CsYCdSe3 in Cmcm, cadmium vacancy defect
functional: r²SCAN+rVV10 with HSE06 band edges
remark: further charges may be stable
luminescence band width at 300 K for capture of an electron by the defect with charge -1: 0.44 eV